Simulation summary

r2SCAN+rVV10 run on IrPt3Sr4 (P-3m1) finished: highest plasma frequency ωp in any direction = 4.34 eV, ratio of the largest to the intermediate principal plasma frequency = 2.0
r2SCAN+rVV10 run on BaGe (Cmcm) finished: highest plasma frequency ωp in any direction = 2.47 eV, ratio of the largest to the intermediate principal plasma frequency = 1.5
r2SCAN+rVV10 run on LiLaGe2 (Pnma) finished: highest plasma frequency ωp in any direction = 2.67 eV, ratio of the largest to the intermediate principal plasma frequency = 1.6
r2SCAN+rVV10 run on Nb3Ta3Te8 (P-6) finished: highest plasma frequency ωp in any direction = 2.97 eV, ratio of the largest to the intermediate principal plasma frequency = 5.2